Calculated properties

BiLaO3 (C2/c) was studied in r2SCAN meta-GGA, where its electron mass (along b) equals 0.46 m_e, its electron mass (at 3° from a) equals 0.51 m_e and its electron mass (at 3° from the normal to the ab plane) equals 1.7 m_e. Within HSE06 hybrid DFT, a vacancy on the S sublattice in BiS3Sb (Pnma) (4c site (0.32, 0.25, 0.21)) (remark: further charges may be stable) is found to have a transition level above valence band (+2/0) of 1.17 eV and a transition level below conduction band (+2/0) of 0.69 eV. Within the RPA on a reaction (on r2SCAN's orbitals), GeInTe3 (P-31m) is found to have an energy to give off solid Te by the RPA of 0.18 eV per Te atom. P63/mmc Sc2O2S(0001) on P42/mnm SnO2(110) was studied in r2SCAN+rVV10, where its work of separation equals 0.86 J/m², its shortest distance across equals 2.18 Å and its interface dipole equals -0.44 eV. Within HSE06 hybrid DFT, spinel MgO4Ti2 (under uniaxial strain of +2% in the [001] direction, other dimensions fixed) is found to have a density of states within about 0.4 eV of the Fermi level of 0.339 states/eV per atom, an energy relative to the unstrained cell of 3.301 meV/atom and a uniaxial stress, positive in tension of 4.925 GPa. Mg30MnFeO32 (Pmmm) was studied in r2SCAN+U, where its mean phonon frequency (Mg) equals 348 cm-1, its mean phonon frequency (Mn) equals 225 cm-1, its mean phonon frequency (Fe) equals 229 cm-1 and its mean phonon frequency (O) equals 444 cm-1. BaCdOPo (P6_3mc) was studied in r2SCAN+rVV10, where its volume equals 29 Å³/atom. Within optPBE-vdW, PtRu6Ta5 (Immm) is found to have a density of states within about 0.4 eV of the Fermi level of 0.634 states/eV per atom. AlAu2Y (R-3m) was studied in r2SCAN meta-GGA, where its interband ε2 (3 eV) equals 10 and its interband ε2 (5 eV) equals 7.7. BaSr2Hf2O7 (I4/mmm) was studied in r2SCAN meta-GGA, where its bulk over shear modulus equals 1.68, its longitudinal sound speed equals 6.01 km/s, its transverse sound speed equals 3.47 km/s, its mean sound speed equals 3.85 km/s, its Debye temperature equals 465 K and its minimum lattice thermal conductivity equals 1.2 W/(m K). S4TaY (C2/c) was studied in r2SCAN+rVV10, where its electron mass within layers equals 0.88 m_e, its electron density of states mass equals 1.2 m_e, its effective density of conduction states at 300 K equals 3.4e+19 per cm³, its distance to the next conduction band equals 0.13 eV, its hole mass equals 0.88 m_e and its hole mass within layers equals 0.73 m_e. Within HSE06 hybrid DFT, K4S4Si (P4_2/nmc) is found to have a calculated band gap of 4.0 eV. K2BrCl (R-3m) was studied in r2SCAN+rVV10, where its energy above hull equals 3 meV/atom, its cohesive energy equals 3.29 eV/atom and its density equals 2.47 g/cm³. Within r2SCANh, Ag4O3S3 (P1) (-1% biaxial strain parallel to (100)) (remark: doubtful) is found to have a calculated smallest direct gap of 0.876 eV. Within r2SCAN+rVV10, the Nb5Te4(100)/Zr(10-11) interface is found to have a work of separation of 1.66 J/m², a shortest distance across of 2.76 Å and a contact potential of 0.17 eV. Within r2SCAN+rVV10, K2PtSTe (Imm2) is found to have an energy above hull of 43 meV/atom, a cohesive energy of 3.69 eV/atom, a density of 5.19 g/cm³ and a formation energy with spin-orbit coupling of -0.964 eV/atom. Within r2SCAN meta-GGA, CoNiY3 (C2/m) is found to have a states at the Fermi level of 0.77 per eV per atom. Within DFT (PBEsol), Rh substituting for Mo in ZnMoO4 (P2/c) (1 in 4) (remark: doubtful: two programs disagree under PBEsol) is found to have a substitution energy of 6.8 eV. Within r2SCAN+rVV10, BCoSr (P4/nmm) is found to have an electrons outside the atoms per formula unit of 0.09. Nb2Te3 (C2/m) (calculated at 600 K) was studied in r2SCAN+rVV10 (remark: metallic, and in good metals electrons carry most of the heat; the lattice part leaves out scattering by electrons, so may be too high), where its lattice thermal conductivity within one 100 nm grain (a) equals 0.80 W/(m K), its lattice thermal conductivity within one 100 nm grain (b) equals 1.4 W/(m K) and its lattice thermal conductivity within one 100 nm grain (c) equals 1.2 W/(m K). Al8Cu4Th (I4/mmm) was studied in r2SCAN meta-GGA, where its plasma frequency equals 4.28 eV, its rms Fermi velocity equals 5.49 ×10⁵ m/s, its resistivity times mean free path equals 15.9 ×10⁻¹⁶ Ω m², its lowest plasma frequency equals 4.22 eV, its highest plasma frequency equals 4.40 eV and its resistivity times mean free path along best axis equals 14.3 ×10⁻¹⁶ Ω m². CoI4Tl2 (P2_1/m) was studied in r2SCAN+U+rVV10, where its field gradient Vzz (Co) equals 1.27 ×10²¹ V/m², its field gradient's asymmetry (Co) equals 0.25, its quadrupole coupling size (Co) equals 12.9 MHz and its highest NQR line (Co) equals 2.74 MHz. Within r2SCAN meta-GGA, CaIr2V2 (I4/mmm) is found to have an elastic constant (C11) of 221 GPa, an elastic constant (C12) of 100 GPa, an elastic constant (C13) of 112 GPa, an elastic constant (C33) of 230 GPa, an elastic constant (C44) of 53.4 GPa and an elastic constant (C66) of 56.5 GPa. CeCrCsO4 (Imma) was studied in r2SCAN+U, where its energy above hull equals 313 meV/atom and its density equals 5.70 g/cm³. B2Pd3Rh (C2/m) was studied in r2SCAN meta-GGA, where its colour CIELAB (L*) equals 76, its colour CIELAB (a*) equals 1, its colour CIELAB (b*) equals 4 and its colour CIELAB (C*) equals 4. Pt on Si's site next to interstitial C in diamond cubic Si (Fd-3m) was studied in HSE06 hybrid DFT (remark: Pt_Si–C_i(0) can rearrange into a lower defect; the host may rearrange around Pt_Si–C_i(0); Pt_Si–C_i can rearrange into a lower defect; another spin is within 0.1 eV), where its net spin moment (charge 0) equals 0 μB. BaBi2Sn2 (R-3m) was studied in r2SCAN+rVV10, where its nearest neighbours (Sn–Bi) equals 3.05 Å and its nearest neighbours (Ba–Bi) equals 3.52 Å. Within AM05, a (001)-oriented CaInMg surface (Pnma) (8.7-Å-thick slab) is found to have a density of states within about 0.2 eV of the Fermi level of 0.812 states/eV per atom. Within HSE06 + spin-orbit coupling, free carriers (electrons) in Al2CaF2O8Sr5 (Fmm2) is found to have a Seebeck coefficient at 600 K (doping 1e+18 per cm³) of -467 μV/K, a Seebeck coefficient at 600 K (doping 1e+19 per cm³) of -272 μV/K and a Seebeck coefficient at 600 K (doping 1e+20 per cm³) of -105 μV/K. Within SevenNet-0+D3(BJ) (machine-learned potential), Al5AsSb4 (I-4) is found to have a lowest optical phonon at the zone centre (negative if imaginary) of 73.45 cm⁻¹. Sr4Te5Y (I4/m) was studied in r2SCAN+rVV10, where its field gradient Vzz (Sr) equals 1.50 ×10²¹ V/m², its field gradient's asymmetry (Sr) equals 0.15, its quadrupole coupling size (Sr) equals 11.1 MHz, its highest NQR line (Sr) equals 1.84 MHz, its field gradient Vzz (Y) equals 4.10 ×10²¹ V/m² and its field gradient's asymmetry (Y) equals 0.00. Be5O6Zn (P31m) was studied in r2SCAN meta-GGA, where its volume equals 8 Å³/atom.